Calculated properties

Calculations on Fe substituting for Al (Fe$_\text{Al}$) (site 3 of 8) in Al$_8$MoTaTi$_2$ in Pmm2 (1 in 16) with r2SCAN yield a N(E) within ~0.4 eV of E$_F$ of 0.468 states/eV per atom, a spin polarisation in the vicinity of the Fermi level of -6.43 %, a total spin moment m$_s$ of the cell of 1.485 μ_B and a maximum local spin moment of 2.324 μ_B.
Calculations on CuPt$_3$Sr$_4$ in Pmm2 with r2SCAN yield an absorption cross section per particle volume (C$_{abs}$/V) for a small sphere immersed in water, 400 to 700 nm of 18 μm²/μm³ and an absorption cross section per particle volume (C$_{abs}$/V) for a small sphere immersed in water, 700 to 1350 nm of 7.1 μm²/μm³.